Fe8N in I4/mmm by DFT (r2SCAN) → E_form -0.06 eV atom⁻¹ [measured: Fe8N (phase not stated): formation enthalpy -11.286 kJ/mol, or -0.012997 eV/atom (298 K)]